Computed values

Within DFT-r2SCAN, Ca2TiO4 [I4/mmm] is found to have a bulk modulus of 155 GPa.